{"compound": "CuNiHf4As2", "space_group": "Pm", "method": "DFT (r2SCAN)", "minimum Ni–As interatomic distance [Å]": 2.39, "minimum Cu–As interatomic distance [Å]": 2.41, "minimum Hf–Ni interatomic distance [Å]": 2.67, "minimum Hf–Cu interatomic distance [Å]": 2.71}
{"compound": "Ta4CS5", "space_group": "C2/m", "method": "DFT (r2SCAN)", "K0 [GPa]": 94}